{"formula": "cubic Pt3Al", "case": "biaxial ε_∥ = -2.4%, (001) plane", "xc": "OFR2", "N(E) within ~0.2 eV of E_F [states/eV per atom]": 0.650, "Fermi velocity averaged over the Fermi surface [10⁵ m/s]": 3.954, "average in-plane stress (σ_xx + σ_yy)/2 (tensile > 0) [GPa]": -10.01}
{"formula": "In6GaBi4", "sg": "P-6m2", "xc": "r2SCAN+rVV10", "absorption cross section per unit volume of a small sphere in water from 400 to 700 nm [μm²/μm³]": 7.6, "absorption cross section per unit volume of a small sphere in water from 700 to 1350 nm [μm²/μm³]": 1.9}
{"formula": "CoGeO3 (cobalt metagermanate)", "sg": "Cmcm", "xc": "PBEsol", "remark": "not the ground state", "ΔH_f [eV/atom]": -1.2}
{"formula": "MnPd2Sn4", "sg": "R-3m", "xc": "r²SCAN", "cell volume per atom [Å³/atom]": 22}
{"formula": "Rh2CoSi", "sg": "I4/mmm", "xc": "HSE06", "N(E) within ~0.2 eV of E_F [states/eV per atom]": 0.244, "DOS spin polarization near E_F [%]": 9.78, "max. atomic spin moment m_s [Bohr magnetons]": 2.200}
{"formula": "BaLa3(BO3)4", "sg": "R32", "xc": "r²SCAN", "mean Bader basin volume V_Bader of Ba [Å³]": 25.1, "mean Bader basin volume V_Bader of La [Å³]": 19.6, "mean Bader basin volume V_Bader of B [Å³]": 1.7, "mean Bader basin volume V_Bader of O [Å³]": 17.6}
{"formula": "TiAuAl", "sg": "P63/mmc", "xc": "TPSS", "ΔH_f [eV/atom]": -0.5}
{"formula": "Eu3ThAl8", "sg": "R3m", "xc": "r²SCAN", "Th magnetic moment [Bohr magnetons]": 0.10}
{"formula": "YPd15Sb4", "sg": "P4/mmm", "xc": "r²SCAN", "optical reflectivity R at 450 nm [%]": 57, "optical reflectivity R at 550 nm [%]": 61, "optical reflectivity R at 633 nm [%]": 63, "optical reflectivity R at 650 nm [%]": 63}
{"formula": "Ba2TiSe2S2", "sg": "I4/mmm", "xc": "r2SCAN+SOC", "remark": "The undoped crystal's own electrons and holes change the coefficient by 10 μV/K or more up to 10²⁰ per cm³ at 300 K, up to 10²⁰ at 600 K and up to 10²¹ at 900 K, and the second set's often at heavier doping and lower temperature too. Those values, of which some even have their sign reversed, hang on the overlap, and on giving electrons and holes the same relaxation time. r2SCAN can close a real gap. HSE06 gives these bands a gap of 0.36 eV", "relaxation-time-normalized electrical conductivity of the undoped crystal parallel to the a axis at 300 K [×10¹⁸ per Ω m s]": 2.9, "relaxation-time-normalized electrical conductivity of the undoped crystal parallel to the a axis at 600 K [×10¹⁸ per Ω m s]": 6.9, "relaxation-time-normalized electrical conductivity of the undoped crystal parallel to the a axis at 900 K [×10¹⁸ per Ω m s]": 12, "intrinsic c-axis conductivity per unit relaxation time (σ_c/τ) at T = 300 K [×10¹⁸ per Ω m s]": 1.5, "intrinsic c-axis conductivity per unit relaxation time (σ_c/τ) at T = 600 K [×10¹⁸ per Ω m s]": 2.7, "intrinsic c-axis conductivity per unit relaxation time (σ_c/τ) at T = 900 K [×10¹⁸ per Ω m s]": 3.4}
{"formula": "Sr3Cu2Zn9", "sg": "Immm", "xc": "r²SCAN", "absorption cross section per unit volume of a small sphere in water from 400 to 700 nm [μm²/μm³]": 24, "absorption cross section per unit volume of a small sphere in water from 700 to 1350 nm [μm²/μm³]": 4.9}
{"formula": "Ti2Nb3S4", "sg": "C2/m", "xc": "PBEsol", "density ρ [g cm⁻³]": 5.64, "ΔE vs. competing phases [meV/atom]": 45, "DOS(E_F) [per eV per atom]": 0.46}
{"formula": "Na2ZnPH", "sg": "P21/m", "xc": "r2SCAN+SOC", "spin splitting of the valence band [meV]": 0.00, "valence-band spin-splitting coefficient α [eV Å]": 0.00, "spin-splitting energy ΔE (CB) [meV]": 0.00, "linear spin-splitting coefficient of the conduction band [eV Å]": 0.00}
{"formula": "K2PtH4", "sg": "P42/mnm", "xc": "r²SCAN", "average on-site force constant of K [N/m]": 32, "average on-site force constant of Pt [N/m]": 354, "average on-site force constant of H [N/m]": 92}
{"formula": "Ag3TiF9", "sg": "Cc", "xc": "r2SCAN shifted to the HSE06 gap", "n(0)": 2.42, "ε_∞": 5.88, "589 nm refractive index": 1.24, "long-wavelength birefringence": 0.933, "birefringence at 589 nm": 0.896, "direct optical absorption onset E_onset at 1 μm⁻¹ [eV]": 1.08}
{"formula": "WMoPt2", "sg": "Pmmm", "xc": "LDA", "N(E) within ~0.2 eV of E_F [states/eV per atom]": 0.767, "Fermi velocity averaged over the Fermi surface [10⁵ m/s]": 3.847}
{"formula": "Ca3Mg2Cu2As4", "sg": "P-3m1", "case": "p-type transport", "xc": "HSE06+SOC", "(PF/τ)_max (300 K, abs(S) ≥ 100 μV/K) [×10¹⁰ W/(m K² s)]": 4.2}
{"formula": "In5Ga2P5As2", "sg": "R3m", "case": "1 GPa", "xc": "HSE06", "remark": "without LO-TO splitting", "ω_max(Γ) [cm⁻¹]": 377}
{"formula": "Hf2ZrN4", "sg": "Cmcm", "xc": "Boltzmann equation in r2SCAN", "ratio of coherence conductivity κ_c to total lattice thermal conductivity κ_L at 300 K (BTE with the r2SCAN functional) [%]": 3.86, "ratio of maximum to minimum directional lattice thermal conductivity at 300 K from the Boltzmann transport equation with the r2SCAN functional": 2.39, "lattice thermal conductivity along the least conductive direction at 300 K (r2SCAN) [W/m-K]": 8.22, "mean relative phonon linewidth at 300 K (BTE, r2SCAN) [%]": 1.66, "mean κ_lat at T = 300 K obtained by solving the phonon Boltzmann equation with r2SCAN force constants [W/m-K]": 12.49}
{"formula": "TiCoPtZn", "sg": "I-4m2", "xc": "PBEsol", "N(E) within ~0.4 eV of E_F [states/eV per atom]": 0.559, "max. atomic spin moment m_s [Bohr magnetons]": 1.135}
{"formula": "C9H5CrNO4", "sg": "P21/c", "case": "H vacancy defect, defect on 4e at 0.47, 0.16, 0.99, at the chemical potentials of the phases the host would decompose to", "xc": "r2SCAN+rVV10 with HSE06 band edges", "formation energy at the VBM for charge state +1 [eV]": 0.77, "formation energy at the VBM for charge state 0 [eV]": 1.46, "formation energy at the VBM for charge state -1 [eV]": 4.08}
{"formula": "La2Pd15Au2", "sg": "R-3m", "xc": "r²SCAN", "bandwidth of hyperbolic dispersion [eV]": 0.00, "C* value in CIELAB colour space": 1, "L*": 79, "a* value": 0.00, "CIELAB b*": 1, "lowest principal plasma energy [eV]": 2.73}
{"formula": "AgSeF6", "sg": "Fm-3m", "xc": "r²SCAN", "ΔH_f [eV/atom]": -1.6}
{"formula": "hexagonal InGaO3", "sg": "P63/mmc", "case": "on the r2SCAN structure", "xc": "CAM-B3LYP", "computed band gap [eV]": 6.4, "expt.": "InGaO3 (β-Ga2O3 type, C2/m): band gap 3.3 eV (approximate)"}